First-principles data

Compound; Symmetry; Functional; Result
La4ZrN4; R-3m; r²SCAN; "Drude plasma frequency for E ∥ a 3.66 eV; b-axis plasma frequency 3.66 eV; intraband plasma frequency for c-axis polarisation 3.04 eV"
Ga4Sn; R-3m; r2SCAN+rVV10; "Drude plasma frequency for E ∥ a 11.01 eV; b-axis plasma frequency 11.01 eV; intraband plasma frequency for c-axis polarisation 8.80 eV; ω_p (maximum over directions) 11.01 eV"